DFT results

[LDA] NaInO2 (R-3m, no. 166): cell volume V (hexagonal axes, 12 atoms) = 142.8 Å³, volume per atom = 11.90 Å³
[SevenNet-l3i5 (machine-learned potential)] ordered Zr0.5Ti0.5O2 (Cmmm, no. 65): unit cell volume = 144.2 Å³, number of atoms in the cell = 12
[revPBE] NbHf2C2N (P3m1, no. 156): volume of the unit cell = 72.20 Å³, number of formula units Z = 1
[SevenNet-l3i5 (machine-learned potential)] Mo2CoAg (Pmm2, no. 25): volume of the conventional unit cell (4 atoms) = 59.91 Å³
[PET-OMat-S (machine-learned potential)] Mg3Cd4 (C2/m, no. 12): volume of the unit cell (Z = 2) = 309.7 Å³, volume per atom = 22.12 Å³
[HSE06] SrPb4S5 (Immm): cell volume V (20 atoms) = 535.9 Å³
[r2SCAN] La2Te4O11 (C2/c, no. 15): volume of the unit cell = 1092 Å³, number of formula units Z = 4
[SOGGA] Zr3Ti2Ag (P4/mmm, no. 123): cell volume V (Z = 1) = 115.8 Å³, volume per atom = 19.29 Å³
[r2SCAN] LaPuN2I (P21/m, no. 11): volume of the unit cell (Z = 2) = 244.3 Å³
[PBEsol] TiB2 (R-3m, no. 166): cell volume (hexagonal axes) = 165.3 Å³, number of atoms in the cell = 18, volume per atom = 9.182 Å³
[rev-vdW-DF2] PtTe2 (P63mc, no. 186): cell volume V = 157.8 Å³, number of formula units Z = 2, volume per atom = 26.30 Å³
[r2SCAN+D4] (C2N4Cl2)(Cl2) (P-1, no. 2): volume of the conventional unit cell (Z = 1) = 190.7 Å³
[r2SCAN] MgAl3O (P-3m1, no. 164): cell volume V (20 atoms) = 282.6 Å³
[r2SCAN+rVV10] KY2CuTeSe3 (Cmcm, no. 63): volume of the unit cell = 853.4 Å³, number of atoms in the cell = 32
[HSE06] Cu2HgZrS2Te2 (C2, no. 5): unit cell volume = 412.6 Å³, number of formula units Z = 2, volume per atom = 25.79 Å³
[TM] hcp In (P63/mmc): cell volume V = 50.14 Å³, number of atoms in the cell = 2
[PBEsol] TiPtSi (Pnma): unit cell volume (Z = 4) = 174.5 Å³
[PBEsol] Heusler CuNi2Sn: unit cell volume (Z = 4) = 205.1 Å³
[r2SCAN+rVV10] C15H16IN3O5 (P-1): cell volume = 788.8 Å³, number of atoms in the cell = 80
[r2SCAN] AuVS2 (P63/mmc, no. 194): unit cell volume (8 atoms) = 137.3 Å³
[EAM (force field)] Ti2CoAl (R3m, no. 160) (remark: doubtful: it relaxed to a cell whose proportions differ from the given one's by over 8%): cell volume (hexagonal axes, 12 atoms) = 190.7 Å³
[PET-OMAD-S (machine-learned potential)] dhcp Al (P63/mmc, no. 194): cell volume (4 atoms) = 64.96 Å³
[vdW-DF3-opt2] Ta2Sn (I4/mmm): conventional cell volume (6 atoms) = 113.4 Å³, volume per atom = 18.90 Å³
[PBEsol] LuSe2 (C2/m, no. 12): unit cell volume = 307.3 Å³, number of atoms in the cell = 12